First-principles data

We ran r²SCAN on hexagonal Zr5Sb4 (P63/mcm) and found that its cell volume is 400.5 Å³ and its number of formula units Z is 2.

When monoclinic FeNiSi2 (Cm) is calculated with r²SCAN, the cell volume (8 atoms) is 86.88 Å³.

We ran r2SCAN+rVV10 on trigonal Na3InBr6 (P-31c) and found that its cell volume (Z = 2) is 586.8 Å³.

We ran r²SCAN on trigonal Ga2NP (P3m1) and found that its cell volume (Z = 2) is 124.5 Å³.

We ran GGA-PBEsol on tetragonal La3In2 (I4/mmm) and found that its cell volume (10 atoms) is 296.8 Å³.

When trigonal ordered Zr0.5Ti0.5 (P-3m1) is calculated with GGA-PBEsol, the cell volume is 78.03 Å³ and the number of atoms in the cell is 4.

When kieserite-type MgSeO4·H2O is calculated with r2SCAN+rVV10, the cell volume (Z = 4) is 378.4 Å³.

When tetragonal Gd2CoAl4Pb2 (I4/mmm) is calculated with MACE-MPA-0 (machine-learned potential), the cell volume (18 atoms) is 384.4 Å³.